{"formula": "GdHIF", "sg": "R-3m, No. 166", "xc": "r2SCAN meta-GGA", "density [g/cm³]": 6.41, "energy above competing phases [meV/atom]": 43, "cohesive energy [eV/atom]": 4.35}